First-principles data

compound, space group, functional, result
orthorhombic ZnBa2P2, "Ibam, #72", DFT-r2SCAN, conventional cell volume (20 atoms) 573.8 Å³
BaPbRu2O6, Imm2, DFT-PBE, volume of the unit cell 259.2 Å³; number of formula units Z 2
Mg3Sb2, P-3m1, DFT-r2SCAN, cell volume 130.9 Å³; number of atoms in the cell 5; volume per atom 26.18 Å³
orthorhombic HfSi2GeO8, "Cmm2, #35", DFT (LDA), cell volume 220.9 Å³; number of atoms in the cell 24; volume per atom 9.203 Å³